## Sr₂ZrO₄ (Pbam), zirconium self-interstitial (Zrᵢ)
r2SCAN with HSE06 band edges results
remark: further charges may be stable
number of unpaired electrons (q = +4): 0.00
number of unpaired electrons (q = +3): 1
number of unpaired electrons (q = +2): 0.00
number of unpaired electrons (q = +1): 1
number of unpaired electrons (q = 0): 2